Calculated properties

When Rb2SiTe3 (space group C2/m, No. 12) is calculated with r2SCAN+rVV10 shifted to the HSE06 gap, the theoretical onset–gap separation (E_onset − E_gap) is 0.64 eV, the optical absorption edge at 10 μm⁻¹ (direct transitions only) is 3.19 eV, the direct contribution to the absorption coefficient at 589 nm is 0.88 per μm and the limiting efficiency of a 0.5-micrometre-thick solar cell based on the direct absorption spectrum is 14.2 %.
We ran r2SCAN meta-GGA on Ca2Ir2GaAl (space group Ibam, No. 72) and found that its abs. cross section per particle volume (small sphere in water, 400–700 nm) is 17 μm²/μm³ and its abs. cross section per particle volume (small sphere in water, 700–1350 nm) is 4.3 μm²/μm³.
We ran r2SCAN meta-GGA on layered perovskite strontium pyroniobate (space group Cmc21, No. 36) (ε_[001] = -2.4%, uniaxial) and found that its effective mass of electrons is 0.96 mₑ.
We ran r2SCAN meta-GGA on Sc6GeS5 (space group C2/m, No. 12) and found that its stiffness coefficient c46 is 25.0 GPa.